According to HSE06 hybrid DFT, TaNbW₂Co₆Ni₆ [Imm2] (remark: doubtful: it includes the strain energy of another functional's geometry) has an energy of mixing ΔE_mix (reference states: TaWCo₃Ni₃ and NbWCo₃Ni₃, both in space group Amm2) of -0.010 meV per atom.